Computed values

At the r2SCAN level, Ni5RuZn6 (space group Cmmm) shows an ε′(633 nm) of -5.4 and an absorptive part ε2 of the complex permittivity for 633 nm light of 19.